Compound & Symmetry & System & Functional & Remark & Result \\
\hline
palladium(100) contact to praseodymium nitride (100) & - & - & r2SCAN+rVV10 with HSE06 band edges & this method failed a lab check: a barrier's change between two metals on one substrate; 4f levels left out & Φ$_{Bn}$ -0.04 eV; Φ$_{Bp}$ 0.46 eV \\
MoLiO$_2$ & R$\bar{3}$m, #166 & - & r2SCAN+U & - & volume 10.1 Å^3/atom \\
CuNi$_2$Ta & I$\bar{4}$m2, #119 & - & r2SCAN+rVV10 & - & volume 12.3 Å^3/atom \\
VMgF$_5$ & C2/c, #15 & - & r2SCAN+U & - & conduction-band density-of-states effective mass 20 mₑ; conduction-band effective DOS at 300 K 2.2e+21 cm⁻³; spacing of the two lowest conduction bands in the spin channel of the CBM 1.18 eV; effective hole mass for density of states calculations 38 mₑ; valence band effective density of states N$_v$ at 300 K 5.8e+21 cm⁻³; E(VB) − E(VB−1) in the spin channel of the valence-band maximum 0.21 eV \\
Ni$_2$GeP & Pbcm, #57 & - & r²SCAN & - & 3p orbital population per P atom (occupied states) 3.7; occupied P 3p band center relative to the Fermi level -4.78 eV \\
Ca$_3$Sr$_2$Sb$_4$ & P2$_1$/c, #14 & - & r2SCAN+rVV10 & - & vibrational free energy at 50 K 21 meV per atom; vibrational free energy at 100 K 15 meV per atom; vibrational free energy at 200 K -12 meV per atom; vibrational free energy at 298 K -50 meV per atom; vibrational free energy at 600 K -210 meV per atom; vibrational free energy at 1000 K -483 meV per atom \\
BaMg2Ge2 & I4/mmm & - & HSE06 + spin-orbit coupling & - & Seebeck coefficient at zero doping and T = 300 K 0 μV/K; Seebeck coefficient at zero doping and T = 600 K -4 μV/K; Seebeck coefficient at zero doping and T = 900 K -15 μV/K \\
Rb2PbF2I4 & I4/mmm & - & LDA & doubtful: it includes the strain energy of another functional's geometry & formation energy per atom -1.60 eV per atom \\
ordered NbGa$_{1.5}$Al$_{1.5}$ & P$\bar{4}$m2, #115 & neutral gallium antisite on the niobium site, 32-atom cell, from the pure elements & GGA-PBEsol & - & defect formation enthalpy ΔH$_f$ 3.01 eV \\
TlBiP2S7 & P21/c & - & HSE & - & calculated smallest direct gap 3.09 eV; calculated E$_g$^SOC 2.31 eV; calculated minimum vertical band gap in the presence of SOC 2.31 eV \\
PdRh3Ni4As2P2 & P1 & - & r²SCAN & - & density of states within about 0.4 eV of the Fermi energy 0.351 states/eV per atom; configurational energy (I4mm ordering taken as zero) -1.750 meV per atom \\
CuAuRb$_2$Se$_2$ & C2/m, #12 & on the lattice of Rb2AuCuTe2 & GGA-PBEsol & - & lowest q = 0 optical phonon frequency ν$_{opt}$ (minus sign if imaginary) 25.14 cm^-1 \\